| formula | space group | case | theory | remark | energy relative to the Cm order with 67% unlike pairs [meV/atom] |
|---|---|---|---|---|---|
| Li2HgSiS3Se | Cm, No. 8 | Cm configuration, 50% heteroatomic pairs | PBEsol+D3(BJ) | doubtful: it includes the strain energy of another functional's geometry | 12.62 |